Computed values

Crystal & Symmetry & Case & Theory & Remark & Result \\
\hline
AgScCr2O8·2H2O & P-1 & - & r2SCAN & - & electron density of states mass 7.4 m_e; effective density of conduction states at 300 K 5.1e+20 per cm³; distance to the next conduction band 0.02 eV; hole mass 12 m_e; hole density of states mass 6.9 m_e; effective density of valence states at 300 K 4.6e+20 per cm³ \\
ZnCu2SiTe2S2 & C2 & - & r2SCAN & - & highest polar longitudinal frequency 477 cm-1 \\
PdRh6Fe & P4/mmm & - & r2SCAN & - & volume 13.8 Å³/atom \\
Mg4TeS2Se & Pmm2 & - & OFR2 & - & volume 25.4 Å³/atom \\
NpCdO4 & Cmmm & temperature: 300 & Boltzmann equation in r²SCAN+U & without scattering by spins & mean lattice thermal conductivity at 300 K by the Boltzmann equation in r2SCAN+U 9.17 W/(m K); lattice thermal conductivity in r2SCAN+U at 300 K in the worst direction 5.93 W/(m K) \\
TaCsB2O6 & Pmn2_1 & - & r2SCAN & - & electrons per atom (filled shells, Cs 5p) 6.0; band centre from the valence band top (filled shells, Cs 5p) -6.13 eV; electrons per atom (filled shells, Ta 5d) 2.4; band centre from the valence band top (filled shells, Ta 5d) -3.66 eV; electrons per atom (filled shells, B 2p) 1.1; band centre from the valence band top (filled shells, B 2p) -4.66 eV \\
MgZn2S2Te & Imm2 & - & r2SCAN & - & formation energy -0.98 eV/atom \\
Na2Ca2F7 & P-4m2 & - & r²SCAN shifted to the HSE06 gap & - & refractive index at long wavelengths 1.80; electronic permittivity 3.23; birefringence at long wavelengths 1.013; birefringence at 589 nm 4.860; onset of direct absorption at 1 per μm 1.79 eV; computed onset above band gap 0.00 eV \\
WNa3KO5 & C2/m & - & r2SCAN & - & formation energy -2.17 eV/atom \\
PrOI & P4/nmm & at 600 K & r²SCAN+rVV10 & - & lattice thermal conductivity (a) 4.2 W/(m K); lattice thermal conductivity (b) 4.2 W/(m K); lattice thermal conductivity (c) 0.54 W/(m K) \\
In8ZnSr2 & P4/mmm & - & r2SCAN & - & volume 26.9 Å³/atom \\
Ag4Y3Si4 & Immm & - & r2SCAN & - & mean interband ε2 from 800 to 2500 nm 18 \\
AuMgRbS2 & Cmme & - & HSE06 & - & computed smallest direct gap 3.087 eV \\
FeRbI3 & P6_3/mmc & spins parallel & PBEsol & - & lattice constant a 7.938 Å; lattice constant c 6.478 Å; density 4.904 g/cm³; mean distance to the nearest neighbour 3.016 Å \\
Ca4Rh2Zn3 & C2/m & - & r2SCAN & - & elastic constant (C44) 27.3 GPa; elastic constant (C55) 21.0 GPa; elastic constant (C66) 28.3 GPa; elastic constant (C15) -4.1 GPa; elastic constant (C25) -4.7 GPa; elastic constant (C35) 6.0 GPa \\
IrMgAsO6 & P-31c & - & r2SCAN & - & sizes of spin moments (with spin-orbit coupling, Ir) 0.67 μB \\
InBiNa2Cl6 & R3 & - & r²SCAN+rVV10 & - & volume 28.1 Å³/atom \\
IrPdZn2S5 & Pm & - & r²SCAN+rVV10 & - & formation energy -0.64 eV/atom \\
AlAg7F12 & P-1 & - & r2SCAN & - & mean electron effective mass 3.90 m_e \\
Ti2NiRh2 & Cmc21 & - & r2SCAN & - & mean Bader basin volume (Ti) 9.5 Å³; mean Bader basin volume (Ni) 14.3 Å³; mean Bader basin volume (Rh) 18.5 Å³ \\
NiTiSi4 & P4/mmm & -1.6% biaxial strain in the (100) plane & HSE06 & - & computed band gap 0.00 eV \\
Sb2S3 & P21/c & -0.8% biaxial strain in the (010) plane & rVV10 & - & lowest optical phonon at the zone centre (negative if imaginary) 25.16 cm⁻¹ \\
Sn2GaLu & P4/nmm & - & HSE06 & doubtful: it includes the strain energy of another functional's geometry & formation energy -0.35 eV/atom \\
OsSc2BiO8 & Cmmm & - & r2SCAN & - & mean electron effective mass 0.32 m_e \\
GaBr3 & P21/c & - & r²SCAN+rVV10 & - & elastic constant (C11) 20.7 GPa; elastic constant (C12) 5.4 GPa; elastic constant (C13) 5.8 GPa; elastic constant (C22) 13.7 GPa; elastic constant (C23) 8.0 GPa; elastic constant (C33) 16.2 GPa \\
Cu3Ni6Ru4Co2 & C2/m & -2.25% uniaxial strain along [010], other dimensions held & N12 & - & net magnetic moment 0.10 μB/atom \\
Pd2Co7La3 & R-3m & - & r2SCAN & - & formation energy -0.10 eV/atom \\
luzonite-type In0.25Ga0.75P & P-43m & In-site vacancy, in the growth that favours it most & r²SCAN with HSE06 band edges & further charges may be stable & formation energy with Fermi level at valence band top (charge -3) 6.35 eV \\
AlB2N3 & I-4m2 & +0.75% biaxial strain in the (110) plane & PBEsol & - & computed smallest direct gap 3.471 eV \\
Ba2SnTaO6 & I4/m & - & r2SCAN & - & states at the Fermi level 0.21 per eV per atom \\
ReBr4 & C2/m & - & r²SCAN+rVV10 & - & formation energy -0.38 eV/atom \\
MoInO4 & Cmmm & at 300 K & r²SCAN+U & - & frequency below which heat is carried (50%) 108 cm-1; frequency below which heat is carried (90%) 244 cm-1 \\